- F8FeV (P2_1): r²SCAN+U cell volume 280.2 Å³, number of formula units Z 2
- S4SnSr2 (Cmmm): r²SCAN+rVV10 conventional cell volume 401.4 Å³, number of formula units Z 2
- Ca2PbS3 (Cmcm): r²SCAN+rVV10 unit-cell volume 578.9 Å³, number of atoms in the cell 24
- AsBiPSb (P1): MACE-MPA-0 (machine-learned potential) volume of the unit cell 216.6 Å³, number of formula units Z 2